orthorhombic NaTaO3 [Pnma], (110)-oriented surface
functional: r2SCAN meta-GGA
E_vac − E_VBM: 5.58 eV

yavapaiite-type BaZr(PO4)2, (100)-oriented surface, O termination above O and P, from the bulk band edges
functional: r2SCAN meta-GGA
E_vac − E_VBM: 9.61 eV

Ca2MgO3 [Immm], (001)-oriented surface, film 9.8 angstroms in thickness
functional: HSE06 hybrid DFT
E_vac − E_VBM: 4.10 eV

Ba3GaSb3 [Pnma], (100)-oriented surface, 3 Ba (out of Ba3Sb3) termination above 3 Sb (out of Ba3Sb3), 2 Ga, Ba3Sb3, Ba3Sb3, 2 Ga, Ba3Sb3, Ba3Sb3 and 2 Ga, from the bulk band edges
functional: HSE06 hybrid DFT
E_vac − E_VBM: 3.25 eV

Ag2SiSeTe2 [Cmc21], (010)-oriented surface, film 7.4 angstroms in thickness
functional: HSE06 hybrid DFT
E_vac − E_VBM: 5.71 eV

Zr3(AsO4)4(O2)2 [P-1], (1-11) surface, ending in O over 2 O (out of 3 O), O (out of 3 O) and As, from the bulk band edges
functional: r2SCAN meta-GGA
E_vac − E_VBM: 8.44 eV

BaSb2F12 [P-1], (001)-oriented surface, F termination above F and F, from the bulk band edges
functional: r²SCAN+rVV10
E_vac − E_VBM: 11.28 eV

rock-salt MgSe [Fm-3m], (210) surface, ending in MgSe over MgSe, from the bulk band edges
functional: r2SCAN meta-GGA
E_vac − E_VBM: 5.50 eV

Ca2Sb2S5 [P21/c], (001)-oriented surface, Sb termination above S, Sb and S, from the bulk band edges
functional: HSE06 hybrid DFT
E_vac − E_VBM: 5.56 eV

Pr2Ti2O5S2 [I4/mmm], (001) surface, ending in S over Pr, from the bulk band edges
functional: HSE06 hybrid DFT
remark: 4f levels left out
E_vac − E_VBM: 6.72 eV

SnIrS [P21/c], (100)-oriented surface, S termination above Ir, from the bulk band edges
functional: r2SCAN meta-GGA
E_vac − E_VBM: 5.00 eV

Mo2S3Te [P2/m], sheet, 1 layer
functional: DFT-LDA
remark: doubtful
E_vac − E_VBM: 6.25 eV

Al3B2P4As [Cm], (010)-oriented surface, film 7.1 angstroms in thickness
functional: HISS+SOC
E_vac − E_VBM: 6.17 eV

Cs2ReO3Cl3 [Pnma], (101) surface, ending in 2 Cl over CsCl, from the bulk band edges
functional: r²SCAN+rVV10
E_vac − E_VBM: 6.91 eV

Be2Ge2As3P [C2], (100)-oriented surface, half a plane of As termination above BeGe, from the bulk band edges
functional: HSE06 hybrid DFT
E_vac − E_VBM: 5.56 eV

BaReH9 [P63/mmc], (10-10) surface, ending in H over 4 H, Re and 2 H, from the bulk band edges
functional: r2SCAN meta-GGA
E_vac − E_VBM: 7.74 eV

Bi2In4S9 [P21/m], (101)-oriented surface
functional: r²SCAN+rVV10
E_vac − E_VBM: 5.41 eV

GeSb2Se4 [R-3m], (10-110)-oriented surface, Se termination above Sb, from the bulk band edges
functional: HSE06 hybrid DFT
E_vac − E_VBM: 4.56 eV

Sc7BCl12 [R3], (10-10)-oriented surface, Cl termination above Cl, Cl (out of ScCl), Sc, Cl, Sc, Cl, ScCl and ScB, from the bulk band edges
functional: r2SCAN meta-GGA
E_vac − E_VBM: 4.14 eV

LaVO4 [P4/nbm], (100)-oriented surface, film 5.7 angstroms in thickness
functional: DFT-LDA
E_vac − E_VBM: 7.29 eV

Rb2TeSe4 [C2/m], (110)-oriented surface
functional: r²SCAN+rVV10
E_vac − E_VBM: 3.80 eV

CuAlTeS [Cc], (110)-oriented surface, Te termination above Al, from the bulk band edges
functional: HSE06 hybrid DFT
E_vac − E_VBM: 5.89 eV

BeP2 [P41212], (111) surface, ending in half a plane of Be over BeP, from the bulk band edges
functional: HSE06 hybrid DFT
E_vac − E_VBM: 6.02 eV

In3SeF7 [P3m1], 2D sheet, 1-layer-thick film
functional: HISS
remark: doubtful
E_vac − E_VBM: 8.77 eV

phenacite (Be2SiO4), (21-31)-oriented surface
functional: r2SCAN meta-GGA
E_vac − E_VBM: 7.73 eV

CsLuHgTe3 [Cmcm], (010) surface
functional: r²SCAN+rVV10
E_vac − E_VBM: 2.73 eV

LiSrBi [Pnma], (100) surface, 16.2 Å film
functional: DFT-LDA
E_vac − E_VBM: 3.85 eV

Ca2TiO4 [Fddd], (111)-oriented surface, Ca termination above O, from the bulk band edges
functional: HSE06 hybrid DFT
E_vac − E_VBM: 5.26 eV

BaOsF6 [R-3], (11-20)-oriented surface, film 11.2 angstroms in thickness
functional: r²SCAN+D3(BJ)-ATM
E_vac − E_VBM: 5.55 eV

RbAg2Cl3 [Immm], (010)-oriented surface, film 8.2 angstroms in thickness
functional: SCAN+rVV10
E_vac − E_VBM: 5.97 eV

KZnP [P-6m2], (11-20)-oriented surface, film 12.1 angstroms in thickness
functional: DFT (PBEsol)
E_vac − E_VBM: 3.72 eV

NbS3-I, (10-2)-oriented surface, S termination above half a plane of S and S, from the bulk band edges
functional: HSE06 hybrid DFT
E_vac − E_VBM: 5.30 eV